{"formula": "CsRbV2N4", "sg": "F-43m", "case": "-2.4% biaxial strain in the (001) plane", "xc": "HSE06", "calculated density [g/cm^3]": 4.546, "avg. NN distance rNN [Å]": 2.169, "shortest bond length from Cs to its first coordination sphere [Å]": 3.354, "maximum first-shell Cs–neighbour separation r_max [Å]": 3.550, "perpendicular strain ε⊥ along the (001) normal [%]": 3.010}
{"formula": "Er6LiS8", "sg": "Fm-3m", "xc": "r2SCAN+rVV10", "calculated density [g/cm^3]": 6.69, "energy relative to competing phases [meV per atom]": 15, "DOS at the Fermi level [per eV per atom]": 0.15}
{"formula": "AlInSe3", "sg": "Cc", "xc": "r²SCAN", "calculated density [g/cm^3]": 4.59, "energy relative to competing phases [meV per atom]": 16, "energy of cohesion [eV/atom]": 3.56}
{"formula": "amorphous IGZO (In:Ga:Zn = 45:33:22)", "xc": "r2SCAN+rVV10", "remark": "a learned potential made the glass", "mass density (ρ) [g/cm^3]": 6.029, "tensile modulus [GPa]": 93.6, "average cation coordination": 4.83, "mean bond length [Å]": 2.034, "ΔE_form [eV/atom]": -1.80}
{"formula": "double perovskite NbAlCa2O6", "xc": "r²SCAN", "calculated density [g/cm^3]": 4.45, "energy relative to competing phases [meV per atom]": -25, "energy of cohesion [eV/atom]": 6.40}
{"formula": "amorphous Zr91La9 oxide", "xc": "r2SCAN+rVV10", "remark": "a learned potential made the glass", "mass density (ρ) [g/cm^3]": 5.627, "tensile modulus [GPa]": 130.125, "average cation coordination": 6.644, "mean bond length [Å]": 2.174, "ΔE_form [eV/atom]": -3.676}
{"formula": "CrB-type scandium monosilicide", "sg": "Cmcm", "xc": "r²SCAN", "calculated density [g/cm^3]": 3.35, "energy relative to competing phases [meV per atom]": -78, "energy of cohesion [eV/atom]": 5.22, "DOS at the Fermi level [per eV per atom]": 0.49, "expt.": "density 3.363 g/cm³ (X-ray)"}
{"formula": "ZrSeS", "sg": "P-3m1", "xc": "r²SCAN", "calculated density [g/cm^3]": 4.41, "energy relative to competing phases [meV per atom]": 6, "energy of cohesion [eV/atom]": 5.39}
{"formula": "Pd2CaPGe", "sg": "I4mm", "xc": "r²SCAN", "calculated density [g/cm^3]": 6.703, "avg. NN distance rNN [Å]": 2.557, "unit cell dimension a [Å]": 4.217, "c [Å]": 9.933, "average distance from the Ge site to its 5 nearest neighbors [Å]": 2.480}
{"formula": "Pd4Nb5P4", "sg": "I4/m", "xc": "r²SCAN", "calculated density [g/cm^3]": 8.62, "energy relative to competing phases [meV per atom]": 18, "energy of cohesion [eV/atom]": 5.60, "DOS at the Fermi level [per eV per atom]": 0.41}
{"formula": "CaPt2Ge2", "sg": "P4/nmm", "xc": "r²SCAN", "calculated density [g/cm^3]": 10.18, "energy relative to competing phases [meV per atom]": 16, "energy of cohesion [eV/atom]": 5.07, "DOS at the Fermi level [per eV per atom]": 0.42}
{"formula": "amorphous Hf-Ta-O (cation ratio Hf:Ta = 63:37)", "xc": "r2SCAN+rVV10", "remark": "a learned potential made the glass", "mass density (ρ) [g/cm^3]": 8.937, "tensile modulus [GPa]": 136.321, "average cation coordination": 6.286, "mean bond length [Å]": 2.065, "ΔE_form [eV/atom]": -3.452}
{"formula": "Ca2Au9Zn2Sn", "sg": "C222", "xc": "r²SCAN", "calculated density [g/cm^3]": 12.94, "energy relative to competing phases [meV per atom]": 33, "energy of cohesion [eV/atom]": 3.37, "DOS at the Fermi level [per eV per atom]": 0.38}
{"formula": "Fe2CoAl2Ga2", "sg": "Fmmm", "case": "1 + 1 superlattice", "xc": "r²SCAN", "calculated density [g/cm^3]": 6.752, "avg. NN distance rNN [Å]": 2.436, "unit cell dimension a [Å]": 5.688, "unit-cell edge length b [Å]": 7.913, "c [Å]": 7.957, "Al–neighbour distance averaged over the 6 closest atoms [Å]": 2.442}
{"formula": "Hf2Zr2Ge3", "sg": "C2/m", "xc": "r²SCAN", "calculated density [g/cm^3]": 8.371, "avg. NN distance rNN [Å]": 2.657, "unit cell dimension a [Å]": 12.24, "unit-cell edge length b [Å]": 3.865, "c [Å]": 6.423, "angle β between the conventional lattice vectors a and c [°]": 98.56}
{"formula": "C10H8BrP3O2", "sg": "P2_1/m", "xc": "r2SCAN+D3(BJ)", "calculated density [g/cm^3]": 1.706, "avg. NN distance rNN [Å]": 1.274, "unit cell dimension a [Å]": 7.781, "c [Å]": 11.88, "angle β between the conventional lattice vectors a and c [°]": 100.9, "average first-shell bond length around the P site [Å]": 1.669}